First-principles data

Crystal, Space group, Method, Result
La2CoZnIn, #123, r²SCAN, electric field gradient V_zz at La 15.4 ×10²¹ V/m²; asymmetry parameter of the electric field gradient at La 0.58; abs(C_Q) for La 76.9 MHz; La NQR frequency ν_NQR (highest line) 15.9 MHz; electric field gradient V_zz at Co -15.4 ×10²¹ V/m²; asymmetry parameter of the electric field gradient at Co 0.00
BeSO4·4H2O, #120, r2SCAN+rVV10, electric field gradient V_zz at Be 0.057 ×10²¹ V/m²; asymmetry parameter of the electric field gradient at Be 0.00; abs(C_Q) for Be 0.073 MHz; Be NQR frequency ν_NQR (highest line) 0.037 MHz; electric field gradient V_zz at S -0.021 ×10²¹ V/m²; asymmetry parameter of the electric field gradient at S 0.00
Mg4In, I4/m, r²SCAN, electric field gradient V_zz at Mg 0.24 ×10²¹ V/m²; asymmetry parameter of the electric field gradient at Mg 0.87; abs(C_Q) for Mg 1.14 MHz; Mg NQR frequency ν_NQR (highest line) 0.308 MHz; electric field gradient V_zz at In -2.51 ×10²¹ V/m²; asymmetry parameter of the electric field gradient at In 0.00
Li2BaTiSe4, #121, r2SCAN+rVV10, electric field gradient V_zz at Li 0.164 ×10²¹ V/m²; asymmetry parameter of the electric field gradient at Li 0.00; abs(C_Q) for Li 0.159 MHz; Li NQR frequency ν_NQR (highest line) 0.079 MHz; electric field gradient V_zz at Ba -2.42 ×10²¹ V/m²; asymmetry parameter of the electric field gradient at Ba 0.00
SrThNb2O8, I-4, r²SCAN, electric field gradient V_zz at Sr -2.20 ×10²¹ V/m²; asymmetry parameter of the electric field gradient at Sr 0.00; abs(C_Q) for Sr 16.3 MHz; Sr NQR frequency ν_NQR (highest line) 2.71 MHz; electric field gradient V_zz at Th -12.9 ×10²¹ V/m²; asymmetry parameter of the electric field gradient at Th 0.00
Ba6Pt2Zn, #162, r²SCAN, electric field gradient V_zz at Ba 6.51 ×10²¹ V/m²; asymmetry parameter of the electric field gradient at Ba 0.72; abs(C_Q) for Ba 37.1 MHz; Ba NQR frequency ν_NQR (highest line) 20.1 MHz
CaAu2Zn10, #69, r²SCAN, electric field gradient V_zz at Ca -1.00 ×10²¹ V/m²; asymmetry parameter of the electric field gradient at Ca 0.33; abs(C_Q) for Ca 0.989 MHz; Ca NQR frequency ν_NQR (highest line) 0.210 MHz
Li2PbGeTe4, Cm, r2SCAN+rVV10, electric field gradient V_zz at Li 0.145 ×10²¹ V/m²; asymmetry parameter of the electric field gradient at Li 0.10; abs(C_Q) for Li 0.141 MHz; Li NQR frequency ν_NQR (highest line) 0.070 MHz; electric field gradient V_zz at Pb 7.83 ×10²¹ V/m²; asymmetry parameter of the electric field gradient at Pb 0.42
RbYPo2, #166, r2SCAN+rVV10, electric field gradient V_zz at Rb -2.98 ×10²¹ V/m²; asymmetry parameter of the electric field gradient at Rb 0.00; abs(C_Q) for Rb 9.60 MHz; Rb NQR frequency ν_NQR (highest line) 4.80 MHz; electric field gradient V_zz at Y -0.025 ×10²¹ V/m²; asymmetry parameter of the electric field gradient at Y 0.00
CoPd2Te2, Ibam, r²SCAN, electric field gradient V_zz at Co 2.65 ×10²¹ V/m²; asymmetry parameter of the electric field gradient at Co 0.14; abs(C_Q) for Co 26.9 MHz; Co NQR frequency ν_NQR (highest line) 5.76 MHz; electric field gradient V_zz at Pd -3.38 ×10²¹ V/m²; asymmetry parameter of the electric field gradient at Pd 0.93
Ba2AuGa, #11, r²SCAN, electric field gradient V_zz at Ga 2.96 ×10²¹ V/m²; asymmetry parameter of the electric field gradient at Ga 0.89; abs(C_Q) for Ga 12.2 MHz; Ga NQR frequency ν_NQR (highest line) 6.89 MHz
YRhGe2, #71, r²SCAN, electric field gradient V_zz at Rh -6.71 ×10²¹ V/m²; asymmetry parameter of the electric field gradient at Rh 0.78
Sc2CoPd, P4/mmm, r²SCAN, electric field gradient V_zz at Sc -0.34 ×10²¹ V/m²; asymmetry parameter of the electric field gradient at Sc 0.24; abs(C_Q) for Sc 1.83 MHz; Sc NQR frequency ν_NQR (highest line) 0.391 MHz; electric field gradient V_zz at Co -1.45 ×10²¹ V/m²; asymmetry parameter of the electric field gradient at Co 0.00
Sc6Au5Sn, #71, r²SCAN, electric field gradient V_zz at Sn -3.80 ×10²¹ V/m²; asymmetry parameter of the electric field gradient at Sn 0.03
V4SiSb2, #140, r²SCAN, electric field gradient V_zz at V 2.03 ×10²¹ V/m²; asymmetry parameter of the electric field gradient at V 0.56; abs(C_Q) for V 2.55 MHz; V NQR frequency ν_NQR (highest line) 0.528 MHz; electric field gradient V_zz at Si 2.44 ×10²¹ V/m²; asymmetry parameter of the electric field gradient at Si 0.00
Li2PuCl6, #136, r2SCAN+U, electric field gradient V_zz at Li 0.025 ×10²¹ V/m²; asymmetry parameter of the electric field gradient at Li 0.75; abs(C_Q) for Li 0.025 MHz; Li NQR frequency ν_NQR (highest line) 0.013 MHz
MoCr8, #139, r²SCAN, electric field gradient V_zz at Mo -3.44 ×10²¹ V/m²; asymmetry parameter of the electric field gradient at Mo 0.00; abs(C_Q) for Mo 1.83 MHz; Mo NQR frequency ν_NQR (highest line) 0.548 MHz
FrV2SbO8, #147, r²SCAN, electric field gradient V_zz at Sb -0.24 ×10²¹ V/m²; asymmetry parameter of the electric field gradient at Sb 0.00; abs(C_Q) for Sb 3.19 MHz; Sb NQR frequency ν_NQR (highest line) 0.958 MHz
WMo2Ru5, #42, r²SCAN, electric field gradient V_zz at W -8.13 ×10²¹ V/m²; asymmetry parameter of the electric field gradient at W 0.76; electric field gradient V_zz at Mo 2.49 ×10²¹ V/m²; asymmetry parameter of the electric field gradient at Mo 0.56; abs(C_Q) for Mo 1.32 MHz; Mo NQR frequency ν_NQR (highest line) 0.376 MHz
Hg2NbF6, P-31m, r2SCAN+rVV10, electric field gradient V_zz at Nb -3.19 ×10²¹ V/m²; asymmetry parameter of the electric field gradient at Nb 0.00; abs(C_Q) for Nb 24.6 MHz; Nb NQR frequency ν_NQR (highest line) 4.11 MHz; electric field gradient V_zz at F 3.73 ×10²¹ V/m²; asymmetry parameter of the electric field gradient at F 0.05
LaRhN3, Cmmm, r²SCAN, electric field gradient V_zz at La 8.10 ×10²¹ V/m²; asymmetry parameter of the electric field gradient at La 0.23; abs(C_Q) for La 40.4 MHz; La NQR frequency ν_NQR (highest line) 8.60 MHz; electric field gradient V_zz at Rh 3.16 ×10²¹ V/m²; asymmetry parameter of the electric field gradient at Rh 0.07
Mg9AgIn2, P4/mmm, r²SCAN, electric field gradient V_zz at Ag 0.27 ×10²¹ V/m²; asymmetry parameter of the electric field gradient at Ag 0.00; electric field gradient V_zz at In 1.29 ×10²¹ V/m²; asymmetry parameter of the electric field gradient at In 0.00; abs(C_Q) for In 24.0 MHz; In NQR frequency ν_NQR (highest line) 4.00 MHz
NaNdGa4Se8, #70, r2SCAN+rVV10, electric field gradient V_zz at Na -0.26 ×10²¹ V/m²; asymmetry parameter of the electric field gradient at Na 0.81; abs(C_Q) for Na 0.655 MHz; Na NQR frequency ν_NQR (highest line) 0.361 MHz
antimony selenoiodide, #62, r2SCAN+rVV10, electric field gradient V_zz at Sb -18.1 ×10²¹ V/m²; asymmetry parameter of the electric field gradient at Sb 0.09; abs(C_Q) for Sb 237 MHz; Sb NQR frequency ν_NQR (highest line) 71.1 MHz; electric field gradient V_zz at Se 14.0 ×10²¹ V/m²; asymmetry parameter of the electric field gradient at Se 0.78